Simulation summary

At the HSE06 hybrid DFT level, SnTi16Sr15O48 (Cm) shows a volume per atom of 11.9 A^3/atom. At the HSE06 hybrid DFT level, PdTl2I2Br2 (Pmm2) shows a theoretical bandgap of 1.31 eV.